Calculated properties

ZnMgK₂As₂ (space group #115) / r²SCAN / electron band mass: 0.15 m_e